With r2SCAN meta-GGA, we obtain for beta-NaFeO2-type zinc germanium dinitride (at 600 K) a median mean free path (MFP) of heat-conducting phonons of 190 nm, a median speed of heat-carrying phonons of 3.8 km/s and a median lifetime of heat-carrying phonons of 43 ps.

With HSE06+SOC, we obtain for an InAs/Hg0.4375Zn0.125Mg0.4375Se heterostructure (substrate: InAs(110)) (remark: this method failed a lab check: barrier for electrons) a CBO (second layer − the first layer) of 0.330 eV.

With r²SCAN+rVV10, we obtain for C18H14O4 (P-1, #2) a m*h (4° off [1−10]) of 16 mₑ.

Calculations on SnIrNiMg (F-43m, #216) with r2SCAN meta-GGA yield a CIE L* of 74, a CIELAB red-green coordinate a* of 1, a CIE b* of 3 and a colour coordinate C* (CIELAB) of 4.